DFT results

[DFT-r2SCAN] SrY₂In₃ in P4/mmm, no. 123: real permittivity ε′ at 633 nm = -4.6, ε_2 at 633 nm = 21